{"formula": "Cs3Sn2Cl7", "sg": "I4/mmm", "xc": "r2SCAN+rVV10", "magnetization M [μB/atom]": 0.00}